Computed values

## NdCu₃Ga₄O₁₂ (Im-3, #204)
r2SCAN+U results
remark: 4f moments left out
total spin moment: 0.00 μB per formula unit

## chalcopyrite MgSnP₂
r2SCAN+rVV10 results
total spin moment: 0.00 μB per formula unit

## RbGa₃S₅ (I2₁2₁2₁, #24)
PBE results
total spin moment: 0.00 μB per formula unit

## CaCu₄Zn₂ (Pnma, #62)
r²SCAN results
total spin moment: 0.00 μB per formula unit